compound, symmetry, method, average plasma frequency (r2SCAN) [eV]
Se4Sn3, "R-3m, No. 166", "r2SCAN, from the Fermi surface", 3.04